Calculated properties

At the RPBE+D3 level, a two-dimensional structure of Bi₂SSeTe (R3m) (1 layer thick) (remark: doubtful) shows a surface electron affinity χ of 4.9 eV.
According to DFT (r2SCAN), a sheet of GeBi2Te4 (+2% uniaxial strain along a shortest lattice vector, other dimensions held) (remark: doubtful) has an electron affinity χ of 4.4 eV.
According to WC, a two-dimensional structure of 1T-HfSe₂ (P3̄m1) (1 layer thick) has a surface electron affinity χ of 5.1 eV.
At the PBE+D3(BJ) level, a two-dimensional structure of Sb₄S₃Te₃ (C2/m) (2-layer stack) shows a surface electron affinity χ of 4.6 eV.